PBEsol run on monoclinic Ge₄Si₃C (Pm), under biaxial strain of -3.6% in the (100) plane finished: N(E) within ~0.2 eV of E_F = 0.197 states/eV per atom, E(ε) − E(0) = 27.81 meV atom⁻¹, average in-plane normal stress (+ tensile, − compressive) = -6.595 GPa
HSE06 run on monoclinic Ba₂Sr₈Mg (C2/m), (110) surface, 12.1 Å thick film finished: N(E) within ~0.2 eV of E_F = 1.227 states/eV per atom
r²SCAN-L run on Fe3IrN (Pm-3m) finished: N(E) within ~0.2 eV of E_F = 0.929 states/eV per atom, degree of spin polarisation around E_F = -33.92 %, largest on-site spin moment = 2.607 Bohr magnetons
PBEsol+SOC run on Pd5GaP (P4/mmm) finished: N(E) within ~0.2 eV of E_F = 0.133 states/eV per atom
PBEsol run on tetragonal TiPtAl₅ (P4/mmm) finished: N(E) within ~0.2 eV of E_F = 0.488 states/eV per atom, VRH shear modulus G = 56.19 GPa, Young's modulus (Voigt–Reuss–Hill average) = 146.0 GPa, elastic stiffness coefficient c11 = 217.2 GPa, elastic stiffness coefficient c12 = 50.39 GPa, elastic stiffness coefficient c13 = 91.96 GPa
PBEsol run on hexagonal AuCd₅ (P6̄2m), in the AuAg₅ lattice finished: N(E) within ~0.2 eV of E_F = 0.239 states/eV per atom, Drude plasma energy ħω_p averaged over directions = 7.456 eV, ħω_p,ab = 6.841 eV, intraband plasma frequency ω_p (E ∥ c) = 8.555 eV, orientation-averaged ρλ product = 11.78 10⁻¹⁶ Ω m², ρλ perpendicular to the c-axis = 13.84 10⁻¹⁶ Ω m²
PBEsol+SOC run on rhombohedral Co₃Al₃Si (R3̄m) finished: N(E) within ~0.2 eV of E_F = 0.621 states/eV per atom, largest on-site spin moment = 0.247 Bohr magnetons, maximum absolute local orbital moment = 0.005 Bohr magnetons
r2SCAN run on hexagonal ZrNi₂Sn (P6₃/mmc), in the ZrNi₂Al lattice finished: N(E) within ~0.2 eV of E_F = 0.674 states/eV per atom
OFR2 run on hexagonal WPt₅ (P6̄2m), uniaxial strain ε = +2% along [11̄00] finished: N(E) within ~0.2 eV of E_F = 1.069 states/eV per atom, E(ε) − E(0) = 4.644 meV atom⁻¹, stress along the uniaxial loading direction (positive for tension) = 4.790 GPa
OFR2 run on tetragonal Mg₂CuAl (P4mm) finished: N(E) within ~0.2 eV of E_F = 0.347 states/eV per atom, Fermi velocity averaged over the Fermi surface = 9.822 10⁵ m/s
r²SCAN+rVV10 run on tetragonal SrMg₄ (I4/m) finished: N(E) within ~0.2 eV of E_F = 0.437 states/eV per atom
PBEsol run on TaMnPt6 (P4/mmm) finished: N(E) within ~0.2 eV of E_F = 0.501 states/eV per atom, degree of spin polarisation around E_F = 21.69 %, largest on-site spin moment = 3.937 Bohr magnetons, orbital moment of the most magnetic element = 0.031 Bohr magnetons, VRH shear modulus G = 114.9 GPa, Young's modulus (Voigt–Reuss–Hill average) = 301.5 GPa
LDA run on cubic V₆RhPd (Pm3̄) finished: N(E) within ~0.2 eV of E_F = 1.125 states/eV per atom
PBEsol run on trigonal Ta₂TiSi₂C₅ (P3m1), P = 10 GPa finished: N(E) within ~0.2 eV of E_F = 0.381 states/eV per atom
PBEsol run on W2Nb2CN (P3m1) finished: N(E) within ~0.2 eV of E_F = 0.466 states/eV per atom
LDA run on Pt2Mo-type VNi₂ (Immm), under biaxial strain of -2.4% in the (001) plane finished: N(E) within ~0.2 eV of E_F = 0.791 states/eV per atom, Fermi velocity averaged over the Fermi surface = 3.676 10⁵ m/s